Calculated properties

BZO (I4/mcm), +3% (001) biaxial strain, out-of-plane dimension fixed | DFT-r2SCAN | lowest q = 0 optical phonon frequency ν_opt (minus sign if imaginary): 32.81 cm⁻¹ | average ε∞: 4.483 | directionally averaged long-wavelength refractive index: 2.117 | extraordinary minus ordinary refractive index: 0.009; vs observed: unstrained BaZrO3 (Pm-3m): electronic permittivity = 4
CaGe2NbO7 (C2) | DFT-r2SCAN | mean onsite force constant of the calcium atoms: 131 N/m | mean onsite force constant of the germanium atoms: 568 N/m | mean onsite force constant of the niobium atoms: 392 N/m | mean onsite force constant of the oxygen atoms: 252 N/m
caesium hydroxide (Pnma), barium dopant on a cesium site, in the growth regime where the defect forms most readily | r2SCAN with HSE06 band edges | defect formation energy at mid-gap: -0.11 eV
Ra2YbRuO6 (Fm-3m) | DFT-r2SCAN (remark: Two compounds that might be among its lowest competing phases, Ra3YbRu2O9 (structure by analogy, space group P6_3/mmc, with 30 atoms in its primitive cell) and Ra4YbRu3O12 (structure by analogy, space group R-3m, with 20 atoms in its primitive cell), went uncalculated, so the energy above the hull may be too low) | energy above hull (E_hull): 0.0 meV/atom